Computed values

Calculations on Ca5GeSi2 (No. 140) with DFT (r2SCAN) yield an imaginary part of the dielectric constant due to interband transitions at 0.5 eV of 3.9, an imaginary part of the dielectric constant due to interband transitions at 0.75 eV of 3.5, an imaginary part of the dielectric constant due to interband transitions at 1 eV of 6.9, an imaginary part of the dielectric constant due to interband transitions at 1.25 eV of 7.5, an imaginary part of the dielectric constant due to interband transitions at 1.5 eV of 9.9 and an imaginary part of the dielectric constant due to interband transitions at 2 eV of 13.
With r²SCAN+U, we obtain for ZnCuAs2O7 (No. 14) an energy above the hull (EAH) of 12 meV per atom and a ρ_calc of 4.89 g/cc.
Calculations on silica (No. 74) with DFT (r2SCAN) yield a me*[100] of 0.60 m_e, an electron effective mass along [010] of 0.75 m_e and an effective electron mass in the c direction of 0.76 m_e. Experimentally, SiO2 (amorphous) has an electron mass of 0.5 m_e (film, tunnelling effective mass, thermally grown thin oxide, Fowler-Nordheim tunnelling).
With r²SCAN+rVV10, we obtain for C2H2N6 (No. 14) an electron density-of-states effective mass of 7.0 m_e, a Nc at 300 K of 4.7e+20 cm⁻³, a spacing of the two lowest CBs of 0.00 eV, a hole effective mass of 2.9 m_e, a density of states effective mass of holes of 7.1 m_e and an effective valence band density of states (300 K) of 4.7e+20 cm⁻³.